orthorhombic SOBr2 (space group Pca2_1, #29)
functional: r²SCAN+rVV10
energy separation ΔE to the next valence band: 0.00 eV

triclinic CsSnGaF6 (space group P1, #1), ε = -3.6% along [001], all other strain components zero
functional: DFT-r2SCAN
remark: doubtful
lowest optical phonon frequency at Γ (imaginary shown as negative): 29.27 cm-1

L12 PtCu3, -2% isotropic strain within the (110) plane
functional: PET-MAD-S 1.6 (machine-learned potential)
cell volume per atom: 12.2 A^3/atom

monoclinic Ca3Si2P4 (space group P2_1/c, #14), hole-type charge carriers
functional: r²SCAN + spin-orbit coupling
remark: The undoped crystal's own electrons and holes change the coefficient by 10 μV/K or more up to 10¹⁸ per cm³ at 900 K, and the second set's often at heavier doping and lower temperature too. Those values hang on the gap, and on giving electrons and holes the same relaxation time. r2SCAN usually makes a gap too narrow. HSE06 gives these bands a gap of 1.52 eV
Seebeck coefficient α for a doping density of 1e+18/cm³ at 600 K: 547 uV/K
Seebeck coefficient α for a doping density of 1e+19/cm³ at 600 K: 350 uV/K
Seebeck coefficient α for a doping density of 1e+20/cm³ at 600 K: 164 uV/K
Seebeck coefficient α for a doping density of 1e+21/cm³ at 600 K: 64 uV/K

TaMoO4 (space group Cmmm)
functional: r²SCAN+U
effective mass of electrons along the crystallographic b axis: 0.47 mₑ
electron effective mass along c: 0.63 mₑ
effective electron mass in the a direction: 6.6 mₑ

In5As3S3 (space group Pmm2)
functional: r²SCAN+D3(BJ)
calculated lowest direct bandgap: 0.649 eV

monoclinic Y2ZnO4 (space group C2/m, #12), Cl_O, Wyckoff position 4i (0.3, 0, 0.93)
functional: r²SCAN with HSE06 band edges
charge-state transition level (+1/-1) referenced to the VBM: 2.81 eV
charge-state transition level (+1/-1) under the CBM: 1.82 eV

cubic Y4AlBi (space group F-43m, #216)
functional: DFT-r2SCAN
cell volume per atom: 29.2 A^3/atom

trigonal KRuTeO6 (space group P312, #149), neutral V_O, 27-atom cell, chemical potentials of the pure elements
functional: r²SCAN+D3(BJ)
remark: not the ground state; doubtful: it includes the strain energy of another functional's geometry
formation energy E_f: 2.40 eV

Sr2ScTaO6 (space group C2/m)
functional: DFT-r2SCAN
remark: without LO-TO splitting
highest phonon wavenumber at q = 0 (without LO–TO splitting): 838 cm-1

monoclinic Tl3YAc2S6 (space group C2/m, #12)
functional: r²SCAN+rVV10 shifted to the HSE06 gap
calculated absorption onset relative to the band gap: 0.70 eV
energy at which direct absorption first reaches 10 per micrometre: 3.86 eV
direct optical absorption coefficient α at λ = 589 nm: 0.00 per μm
maximum theoretical PV efficiency for a 0.5-micrometer-thick absorber (direct absorption only): 3.4 %

tetragonal CsKAgNbS4 (space group I-4, #82)
functional: r²SCAN+rVV10
CB to CB+1 separation ΔE at the CBM k-point: 0.59 eV
minimum splitting between the top two valence bands near the VBM: 0.51 eV
minimum eigenvalue of the hole effective-mass tensor: 0.95 mₑ
highest hole effective mass in any crystal direction: 2.88 mₑ
splitting between the spin-up and spin-down valence band maxima: 0.00 eV
splitting between the top two valence bands at the VBM: 0.60 eV

orthorhombic LaCuSnSe2S (space group Cmcm, #63)
functional: DFT-r2SCAN
density of states effective mass for electrons: 1.8 mₑ
effective density of states in the conduction band at 300 K: 6.3e+19 cm^-3
energy offset of the second conduction band from the first: 0.00 eV
valence-band hole effective mass: 1.4 mₑ
hole density-of-states effective mass: 1.2 mₑ
VB effective density of states at 300 K: 3.4e+19 cm^-3

rhombohedral ZnIn2SnO6 (space group R3, #146), start: HSE06
functional: G0W0@HSE06 with spin-orbit coupling
calculated VBM–CBM gap: 3.73 eV

tetragonal BaIr2Zn2 (space group I4/mmm, #139)
functional: DFT-r2SCAN
Im ε_inter at ħω = 0.5 eV: 21
Im ε_inter at ħω = 0.75 eV: 19
Im ε_inter at ħω = 1 eV: 22
Im ε_inter at ħω = 1.25 eV: 24
Im ε_inter at ħω = 1.5 eV: 27
Im ε_inter at ħω = 2 eV: 31

BaTiO3/KNbO3 on BaTiO3(001)
functional: a dielectric-dependent hybrid + spin-orbit coupling
remark: this method failed a lab check: barrier for electrons
conduction band offset of KNbO3 with respect to BaTiO3: -0.376 eV